Computed values

DFT (r2SCAN) predicts that NiPt4Ag in P4/mmm has a minimum Ni–Pt interatomic distance of 2.60 Å, an Ag–Ag nearest-neighbor distance of 2.75 Å and a Pt–Pt nearest-neighbor distance of 2.75 Å. DFT (r2SCAN) gives CaNiGa2 in Cmcm an average volume of calcium atoms by Bader partitioning of 13.9 Å^3, an average volume of nickel atoms by Bader partitioning of 16.9 Å^3 and an average volume of gallium atoms by Bader partitioning of 20.5 Å^3. DFT (r2SCAN) predicts that Y₃Zn₂Si₄ in C2/m has a N(E_F) of 0.26 per eV per atom. DFT (r2SCAN) predicts that Ru2HfSn in P4/mmm has a main component V_zz of the EFG tensor at Ru of 2.84 ×10²¹ V/m², an EFG asymmetry (Ru) of 0.88, an absolute value of eQV_zz/h at the ruthenium nucleus of 31.6 MHz, a highest ν_NQR(Ru) of 8.51 MHz, a main component V_zz of the EFG tensor at Hf of -8.63 ×10²¹ V/m² and an EFG asymmetry (Hf) of 0.00.